Calculated properties

Within r²SCAN, CuRh2MgB in P4/mmm is found to have a wavelength (dip in reflectance) of 520 nm and a reflectance (dip in reflectance) of 49 %. Within r2SCAN+rVV10, Mo3Cs2As3 in P-6m2 is found to have a wavelength (dip in reflectance) of 530 nm and a reflectance (dip in reflectance) of 39 %. Within r²SCAN, Pd2LaSb in R-3m is found to have a wavelength (dip in reflectance) of 520 nm and a reflectance (dip in reflectance) of 29 %. Within r2SCAN+rVV10, CrTeSe in P3m1 is found to have a wavelength (dip in reflectance) of 640 nm and a reflectance (dip in reflectance) of 28 %. Within r²SCAN, AlRuNiZr in F-43m is found to have a wavelength (dip in reflectance) of 580 nm and a reflectance (dip in reflectance) of 42 %. Within r²SCAN, ZnPt2Zr2 in P4/mbm is found to have a wavelength (dip in reflectance) of 460 nm and a reflectance (dip in reflectance) of 47 %. Within r²SCAN, Zn2CuZr in F-43m is found to have a wavelength (dip in reflectance) of 490 nm and a reflectance (dip in reflectance) of 40 %. Sn4Ni2Co in C2/m was studied in r²SCAN, where its wavelength (dip in reflectance) equals 480 nm and its reflectance (dip in reflectance) equals 47 %.